| crystal | symmetry | system | functional | magnetic moment per atom [μB/atom] |
|---|---|---|---|---|
| Mg3AlP3 | P6_3mc | - | r2SCAN | 0.00 |
| CeTh2O6 | I4/mmm | - | r2SCAN | 0.00 |
| BaAgBi | P6_3/mmc | - | r2SCAN | 0.00 |
| NiAs | - | (11-20) film, about 7 Å thick, with Cr for the outermost Ni | PW91 | 0.73 |
| Na2Al2O(BO3)2 | P-3m1 | - | HSE06 | 0.00 |
| cubic magnesium hexafluorozirconate | - | - | PBEsol | 0.00 |
| ScHfZr | Pmmn | - | r2SCAN | 0.00 |
| TeO2 | P21/c | - | PBEsol | 0.00 |